First-principles data

lithium iodide (LiI) in I4/mmm; r2SCAN+D4; magnetic moment per formula unit: 0.00 μB
OsHBr₂Cl₄ in C2/m; DFT-LDA; magnetic moment per formula unit: 0.00 μB
MgNi3Rh3P4 in P-6m2; r2SCAN meta-GGA; magnetic moment per formula unit: 0.00 μB
yttrium thorium telluride (Y₄Th₃Te₁₂) in Cm; r2SCAN+rVV10; magnetic moment per formula unit: 0.00 μB
intermetallic PtGa₂ in Cmce; r2SCAN+rVV10; magnetic moment per formula unit: 0.00 μB
potassium palladium selenide (K₂PdSe₂) in Immm; r2SCAN+rVV10; magnetic moment per formula unit: 0.00 μB
intermetallic La₈GaSn₂ in C2/m; r2SCAN meta-GGA; magnetic moment per formula unit: 1.00 μB
intermetallic NiPt in Pmmm; r2SCAN meta-GGA; magnetic moment per formula unit: 1.23 μB
intermetallic Ni₂CoSn in F4̄3m; BEEF-vdW (remark: another spin order may be lower); magnetic moment per formula unit: 1.20 μB
In3WO7 in Cmcm; r2SCAN meta-GGA; magnetic moment per formula unit: 0.00 μB
HFeSe₂ in Pnnm; TPSS (remark: another spin order may be lower); magnetic moment per formula unit: 0.86 μB
Mg2Rh3Si in R-3m; r2SCAN meta-GGA; magnetic moment per formula unit: 0.00 μB
2H-La₂Co₇; r2SCAN meta-GGA; magnetic moment per formula unit: 9.68 μB
NdNi4In in F-43m; r2SCAN meta-GGA (remark: 4f moments left out); magnetic moment per formula unit: 0.00 μB
magnesium cadmium copper oxide (Mg₄CdCuO₆) in P2/m; mBJ (remark: another spin order may be lower); magnetic moment per formula unit: 1.00 μB
RuO(NO₃)₂ in P4bm; r2SCAN+rVV10; magnetic moment per formula unit: 0.00 μB